Task: estimate the PBEsol+DMFT result for Rh3Sn [Pm-3m].
Answer: electronic heat capacity coefficient γ 10.364 mJ/(mol K²)